r2SCAN+U shifted to the HSE06 gap run on Fe2TiO4 (iron titanium oxide) (P21, monoclinic) finished: computed absorption onset energy minus bandgap = 0.03 eV, direct absorption edge (α = 10 μm⁻¹) = 2.88 eV, direct-transition absorption coefficient α(589 nm) = 0.00 per μm, photovoltaic efficiency limit of a 0.5 μm film from direct optical transitions = 15.8 %
r2SCAN shifted to the HSE06 gap run on Na4PdU3N8 (sodium palladium uranium nitride) (C2/m, monoclinic) finished: computed absorption onset energy minus bandgap = 0.05 eV, direct absorption edge (α = 10 μm⁻¹) = 2.58 eV, direct-transition absorption coefficient α(589 nm) = 2.1 per μm, photovoltaic efficiency limit of a 0.5 μm film from direct optical transitions = 19.9 %
r2SCAN+U shifted to the HSE06 gap run on DyMnO3 (dysprosium manganese oxide) (P63cm, hexagonal) (remark: 4f levels left out) finished: computed absorption onset energy minus bandgap = 0.01 eV, direct absorption edge (α = 10 μm⁻¹) = 3.97 eV, direct-transition absorption coefficient α(589 nm) = 0.00 per μm, photovoltaic efficiency limit of a 0.5 μm film from direct optical transitions = 10.3 %
r2SCAN shifted to the HSE06 gap run on CsIn5S8 (cesium indium sulfide) (C2/m, monoclinic) finished: computed absorption onset energy minus bandgap = 0.35 eV, direct absorption edge (α = 10 μm⁻¹) = 2.94 eV, direct-transition absorption coefficient α(589 nm) = 0.00 per μm, photovoltaic efficiency limit of a 0.5 μm film from direct optical transitions = 8.5 %
r2SCAN+rVV10 shifted to the HSE06 gap run on Bi2S2BrCl (Pmm2) finished: computed absorption onset energy minus bandgap = 0.19 eV, direct absorption edge (α = 10 μm⁻¹) = 2.46 eV, direct-transition absorption coefficient α(589 nm) = 0.00 per μm, photovoltaic efficiency limit of a 0.5 μm film from direct optical transitions = 14.4 %
r2SCAN+U shifted to the HSE06 gap run on FeSnF4 (C2/c) finished: computed absorption onset energy minus bandgap = 0.04 eV, direct absorption edge (α = 10 μm⁻¹) = 3.64 eV, direct-transition absorption coefficient α(589 nm) = 0.00 per μm, photovoltaic efficiency limit of a 0.5 μm film from direct optical transitions = 10.2 %
r2SCAN+rVV10 shifted to the HSE06 gap run on Ca2SnSe4 (calcium tin selenide) (Pbam, orthorhombic) finished: computed absorption onset energy minus bandgap = 0.50 eV, direct absorption edge (α = 10 μm⁻¹) = 2.14 eV, direct-transition absorption coefficient α(589 nm) = 9.2 per μm, photovoltaic efficiency limit of a 0.5 μm film from direct optical transitions = 17.1 %
r2SCAN+rVV10 shifted to the HSE06 gap run on CsYCoSe3 (cesium yttrium cobalt selenide) (Cmcm, orthorhombic) finished: computed absorption onset energy minus bandgap = 0.13 eV, direct absorption edge (α = 10 μm⁻¹) = 2.59 eV, direct-transition absorption coefficient α(589 nm) = 0.00 per μm, photovoltaic efficiency limit of a 0.5 μm film from direct optical transitions = 14.3 %
r2SCAN+rVV10 shifted to the HSE06 gap run on HfGeSe6 (C2/m) finished: computed absorption onset energy minus bandgap = 0.12 eV, direct absorption edge (α = 10 μm⁻¹) = 1.40 eV, direct-transition absorption coefficient α(589 nm) = 33 per μm, photovoltaic efficiency limit of a 0.5 μm film from direct optical transitions = 20.4 %
r2SCAN+U shifted to the HSE06 gap run on FLi2O2V (C2/m, monoclinic) finished: computed absorption onset energy minus bandgap = 0.49 eV, direct absorption edge (α = 10 μm⁻¹) = 3.03 eV, direct-transition absorption coefficient α(589 nm) = 0.00 per μm, photovoltaic efficiency limit of a 0.5 μm film from direct optical transitions = 3.3 %
r2SCAN shifted to the HSE06 gap run on Ra3RhO6 (radium rhodium oxide) (C2/m, monoclinic) finished: computed absorption onset energy minus bandgap = 0.36 eV, direct absorption edge (α = 10 μm⁻¹) = 1.89 eV, direct-transition absorption coefficient α(589 nm) = 32 per μm, photovoltaic efficiency limit of a 0.5 μm film from direct optical transitions = 22.0 %
r2SCAN shifted to the HSE06 gap run on Zr-Ru-Bi compound Zr2Ru3Bi2 (R3m, rhombohedral) finished: computed absorption onset energy minus bandgap = 0.10 eV, direct absorption edge (α = 10 μm⁻¹) = 1.37 eV, direct-transition absorption coefficient α(589 nm) = 45 per μm, photovoltaic efficiency limit of a 0.5 μm film from direct optical transitions = 19.1 %
r2SCAN shifted to the HSE06 gap run on TlBeCrS3 (Cmcm) finished: computed absorption onset energy minus bandgap = 0.46 eV, direct absorption edge (α = 10 μm⁻¹) = 2.45 eV, direct-transition absorption coefficient α(589 nm) = 0.61 per μm, photovoltaic efficiency limit of a 0.5 μm film from direct optical transitions = 16.7 %
r2SCAN+rVV10 shifted to the HSE06 gap run on SeI3 (C2/m) finished: computed absorption onset energy minus bandgap = 0.41 eV, direct absorption edge (α = 10 μm⁻¹) = 2.24 eV, direct-transition absorption coefficient α(589 nm) = 0.00 per μm, photovoltaic efficiency limit of a 0.5 μm film from direct optical transitions = 15.4 %
r2SCAN+rVV10 shifted to the HSE06 gap run on Rb3CeSm3Se8 (rubidium cerium samarium selenide) (R-3m, rhombohedral) (remark: 4f levels left out) finished: computed absorption onset energy minus bandgap = 0.35 eV, direct absorption edge (α = 10 μm⁻¹) = 2.60 eV, direct-transition absorption coefficient α(589 nm) = 0.081 per μm, photovoltaic efficiency limit of a 0.5 μm film from direct optical transitions = 14.7 %
r2SCAN+rVV10 shifted to the HSE06 gap run on Cu2ReCl6 (copper rhenium chloride) (R-3, rhombohedral) finished: computed absorption onset energy minus bandgap = 0.16 eV, direct absorption edge (α = 10 μm⁻¹) = 2.42 eV, direct-transition absorption coefficient α(589 nm) = 0.00 per μm, photovoltaic efficiency limit of a 0.5 μm film from direct optical transitions = 15.2 %